compound	space group	system	functional	remark	result	lab value
Ba2LaTaO6	R-3	-	HSE	doubtful: the cell's symmetry or starting geometry may have kept it from a lower structure	m_e* 0.76 m₀	-
Fe6CoNi	R-3m	-	r²SCAN	-	λ_dip (reflectance) 410 nm; reflectivity at the dip wavelength 48 %	-
β-BaB2O4(11-20)/cubic strontium chloride (111) interface	-	-	r2SCAN+rVV10	-	work per unit area to separate the interface into two free surfaces 0.605 J m⁻²; closest atomic contact across the interface 2.42 angstrom; interface dipole potential -1.69 eV	-
Pd3AuP8	R-3	-	r²SCAN	-	lightness in the CIE L*a*b* color space 78; CIELAB a* -2; b* -2; metric chroma C*_ab 3	-
AlMoO3	P21/c	-	r2SCAN+U	-	net magnetization 0.0 μB per atom	-
GaTi4N3(20-21) surface	P6_3/mmc	-	r²SCAN	-	surface energy per unit area 2.3 J m⁻²	-
ThCd2Sn	P4/mmm	-	r²SCAN	-	real part of the dielectric function at 633 nm -11; absorptive part ε_2 of the complex permittivity for 633 nm light 16	-
SrBr2	Pnma	-	r2SCAN+rVV10	-	shear modulus μ 10.9 GPa; Young's modulus of elasticity 28.2 GPa; Poisson's ratio σ 0.30; density 4.02 g/cm³; bulk modulus −V(∂P/∂V) 23.0 GPa; A_U 0.19	SrBr2 (P4/n): density 4216 kg/m³ (297 K)
RbMg4Bi3	P4/mmm	-	r²SCAN	-	volume per atom 33 A^3/atom	-
B1 tantalum(IV) carbide	-	-	r²SCAN	-	λ_e-ph 0.96; percentage of the electron-phonon coupling constant λ from the three lowest branches 81 %; superconducting T_c 11 K; superconducting critical temperature T_c (anisotropic calculation) 12 K; superconducting transition temperature from the McMillan formula 13 K; Allen-Dynes superconducting critical temperature 13 K	electron–phonon coupling constant 0.62, superconducting temperature 10 K (approximate value)
kesterite Ag2ZnSiSe4	-	Si monovacancy	r2SCAN with HSE06 band edges	further charges may be stable	number of unpaired electrons in the +2 charge state 0.00; number of unpaired electrons in the +1 charge state 1; number of unpaired electrons in the 0 charge state 0.00; number of unpaired electrons in the -1 charge state 1; number of unpaired electrons in the -2 charge state 2; number of unpaired electrons in the -3 charge state 1	-
AlB2-type NbB2	P6/mmm	at 300 K	r²SCAN	metallic, and in good metals electrons carry most of the heat; the lattice part leaves out scattering by electrons, so may be too high	κ_el at room temperature from the Wiedemann–Franz relation 74 W m-1 K-1; κ_lat (a axis) 94 W m-1 K-1; lattice thermal conductivity along the b axis 94 W m-1 K-1; phonon thermal conductivity parallel to c 62 W m-1 K-1	thermal conductivity 17 W/(m K) (ceramic, 298 K, pressed and sintered), thermal conductivity 16.7 W/(m K) (hexagonal)
V2CrFe	Fm-3m	-	r²SCAN	-	formation enthalpy -0.1 eV per atom	-
LiMgSiS	R-3m	neutral S monovacancy, μ_S at the S-rich limit	r²SCAN	-	energy of formation 4.7 eV	-
Cs6H2ClF3	Cm	-	HSE	-	Θ_D (elastic) 145.5 K	-
ZrPdSn	Pnma	-	r²SCAN	-	lightness in the CIE L*a*b* color space 75; CIELAB a* 1; b* 1; metric chroma C*_ab 1	-